Calculated properties

AlSc<sub>2</sub>N<sub>3</sub> in C2/m by DFT-PBEsol -> conventional cell volume 246.5 Å³, number of formula units Z 4
Zr4W3N7 in C2/m by PET-MAD-S 1.6 (machine-learned potential) -> conventional cell volume (Z = 2) 321.7 Å³
Y<sub>2</sub>Ba<sub>3</sub>P<sub>4</sub> in R-3 by DFT (r2SCAN) -> volume of the conventional unit cell (hexagonal axes, 216 atoms) 7372 Å³, volume per atom 34.13 Å³
UY<sub>5</sub>N<sub>6</sub> in C2/m by DFT-PBEsol -> volume of the conventional unit cell (Z = 2) 338.6 Å³, volume per atom 14.11 Å³
chalcopyrite beryllium silicon nitride by mBEEF -> unit cell volume (Z = 4) 132.3 Å³
CuSiB<sub>6</sub> in Aea2 by HSEsol -> unit cell volume (Z = 8) 558.1 Å³
AlGaN<sub>2</sub> in R3m by DFT (r2SCAN) -> unit-cell volume (hexagonal axes) 261.6 Å³, number of formula units Z 6, volume per atom 10.90 Å³
Ca2Ag4Ga3Al in P-4m2 by DFT (r2SCAN) -> volume of the unit cell 204.3 Å³, number of formula units Z 1